Simulation summary

According to r2SCAN+rVV10, Cu2CdSnTe2Se2 (Fmm2) has a volume of 27 Å³ per atom.

According to r2SCAN+rVV10, K₂LiScCl₆ (P2₁/c, #14) has a volume of 24 Å³ per atom.